Calculated properties

Ge, Mnᵢ diffusion, diamond-cubic, 2+ charge state, unpaired electrons: 5
functional: hybrid DFT (HSE06)
migration energy for three-dimensional diffusion: 0.61 eV